Computed values

r2SCAN+U gives YCr4Cm3O12 [Pm] a distance between the nearest chromium and oxygen atoms of 1.97 angstrom, a distance between the nearest yttrium and oxygen atoms of 2.26 angstrom and a Cm–O nearest-neighbor distance of 2.31 angstrom.
r²SCAN predicts that RuSrBa2O6 [Fm-3m] has a distance between the nearest ruthenium and oxygen atoms of 1.91 angstrom, a distance between the nearest strontium and oxygen atoms of 2.36 angstrom and a distance between the nearest barium and oxygen atoms of 3.03 angstrom.
r²SCAN gives RuYLa [P21/c] a distance between the nearest lanthanum and ruthenium atoms of 2.64 angstrom and a distance between the nearest yttrium and ruthenium atoms of 2.78 angstrom.
r²SCAN predicts that PtLuSi [Pnma] has a distance between the nearest platinum and silicon atoms of 2.47 angstrom and a distance between the nearest lutetium and silicon atoms of 2.92 angstrom.
r2SCAN+rVV10 predicts that C13H14OS [P-1] has a distance between the nearest carbon and hydrogen atoms of 1.08 angstrom, a smallest carbon–carbon separation d_min of 1.35 angstrom, a distance between the nearest carbon and oxygen atoms of 1.36 angstrom and a distance between the nearest carbon and sulfur atoms of 1.65 angstrom.
r²SCAN gives La8Si5As [I-4] a distance between the nearest lanthanum and silicon atoms of 3.05 angstrom and a distance between the nearest lanthanum and arsenic atoms of 3.08 angstrom.
r²SCAN predicts that Ga7Ir2Y3 [Cmmm] has a distance between the nearest iridium and gallium atoms of 2.45 angstrom and a distance between the nearest yttrium and gallium atoms of 2.97 angstrom.
r²SCAN gives GaZn2Ca6 [Immm] a smallest zinc–zinc separation d_min of 2.51 angstrom, a distance between the nearest calcium and zinc atoms of 3.04 angstrom and a distance between the nearest calcium and gallium atoms of 3.25 angstrom.
r²SCAN predicts that RhRaF5 [Immm] has a distance between the nearest rhodium and fluorine atoms of 1.96 angstrom and a distance between the nearest radium and fluorine atoms of 2.87 angstrom.
r²SCAN predicts that Rh3MnNb2 [Cmmm] has a distance between the nearest niobium and rhodium atoms of 2.69 angstrom and a distance between the nearest manganese and rhodium atoms of 2.72 angstrom.
r²SCAN gives BaMg2Ga [P4/nmm] a distance between the nearest magnesium and gallium atoms of 2.85 angstrom and a distance between the nearest barium and gallium atoms of 3.50 angstrom.
r²SCAN gives Rb2Ca2S3O12 langbeinite a distance between the nearest sulfur and oxygen atoms of 1.47 angstrom, a distance between the nearest calcium and oxygen atoms of 2.30 angstrom and a distance between the nearest rubidium and oxygen atoms of 3.04 angstrom.
r²SCAN predicts that SnPd14Te [P4/mmm] has a smallest palladium–palladium separation d_min of 2.77 angstrom, a distance between the nearest palladium and tin atoms of 2.78 angstrom and a distance between the nearest palladium and tellurium atoms of 2.78 angstrom.
r²SCAN predicts that PtPd2Ir [P4mm] has a distance between the nearest iridium and palladium atoms of 2.72 angstrom, a distance between the nearest iridium and platinum atoms of 2.72 angstrom and a smallest palladium–palladium separation d_min of 2.76 angstrom.
r2SCAN+rVV10 gives InBeCl3 [C2/m] a distance between the nearest beryllium and chlorine atoms of 1.98 angstrom and a distance between the nearest indium and chlorine atoms of 3.10 angstrom.
r²SCAN gives NiGeAs4 [P21/c] a distance between the nearest nickel and arsenic atoms of 2.37 angstrom and a distance between the nearest germanium and arsenic atoms of 2.58 angstrom.
r2SCAN+U predicts that SrMgFe(PO4)2 [P-1] has a distance between the nearest phosphorus and oxygen atoms of 1.51 angstrom, a distance between the nearest iron and oxygen atoms of 1.99 angstrom, a distance between the nearest magnesium and oxygen atoms of 2.02 angstrom and a distance between the nearest strontium and oxygen atoms of 2.49 angstrom.
r2SCAN+rVV10 predicts that ordered Hg0.5Zn0.5Se [Pmn21] has a distance between the nearest zinc and selenium atoms of 2.43 angstrom and a distance between the nearest mercury and selenium atoms of 2.64 angstrom.
r2SCAN+rVV10 gives La3Y3ScSe8 [R-3m] a distance between the nearest scandium and selenium atoms of 2.81 angstrom, a distance between the nearest yttrium and selenium atoms of 2.86 angstrom and a distance between the nearest lanthanum and selenium atoms of 3.01 angstrom.
r²SCAN predicts that BaAu10Sb [Pmmm] has a smallest gold–gold separation d_min of 2.77 angstrom, a distance between the nearest gold and antimony atoms of 3.01 angstrom and a distance between the nearest barium and gold atoms of 3.37 angstrom.
r²SCAN predicts that VMgLiO4 [Cmcm] has a distance between the nearest vanadium and oxygen atoms of 1.68 angstrom, a distance between the nearest lithium and oxygen atoms of 1.93 angstrom and a distance between the nearest magnesium and oxygen atoms of 2.07 angstrom.
r²SCAN predicts that SnPd2SrSi [P4/nmm] has a distance between the nearest palladium and silicon atoms of 2.42 angstrom, a distance between the nearest palladium and tin atoms of 2.80 angstrom and a distance between the nearest strontium and palladium atoms of 3.31 angstrom.
r²SCAN predicts that ordered W0.75Mo0.25Cr [P4/mmm] has a distance between the nearest molybdenum and chromium atoms of 2.60 angstrom and a distance between the nearest tungsten and chromium atoms of 2.61 angstrom.
r²SCAN predicts that PbNiLu [P-62m] has a distance between the nearest nickel and lead atoms of 2.73 angstrom and a distance between the nearest lutetium and nickel atoms of 2.94 angstrom.